Calculated properties

[r²SCAN] TlSrRhF6 (space group Imma): energy above the ground-state hull = 41 meV/atom, atomisation energy per atom = 4.26 eV per atom, density = 5.59 g/cc, ΔHf (incl. SOC) = -2.619 eV per atom
[r²SCAN] orthorhombic VCrB (space group Cmcm, #63): unscreened plasma frequency = 1.93 eV, √⟨v_F²⟩ = 3.02 ×10⁵ m/s, ρ0 × λ = 42.4 ×10⁻¹⁶ Ω m², smallest intraband plasma frequency = 1.46 eV, maximum plasma energy ħω_p = 2.42 eV, resistivity × MFP along the best axis = 29.6 ×10⁻¹⁶ Ω m²